formula; space group; functional; refractive index at long wavelengths; electronic permittivity; refractive index at 589 nm; birefringence at long wavelengths; birefringence at 589 nm; Abbe number
Rb3AlSe3; C2/m; r2SCAN+rVV10 shifted to the HSE06 gap; 1.93; 3.73; 2.00; 0.052; 0.063; 17